First-principles data

With AFQMC, we obtain for Ba2 H3 I1 [P-3m1] a cohesive energy Ec of 3.075 eV/atom.